{"compound": "Sc3Ru3As2P", "space_group": "P-62m", "method": "DFT-r2SCAN", "electronic DOS at the Fermi energy [per eV per atom]": 0.30}